Fe2Pd6Ag (C2/m), (100)-oriented surface, film thickness 8.1 Å by DFT (PBEsol) → surface energy 1.96 J/m2
BaGa2Se2S2 (Cccm) by HSE06 hybrid DFT → theoretical least direct gap 3.55 eV, theoretical band gap with spin-orbit coupling 3.12 eV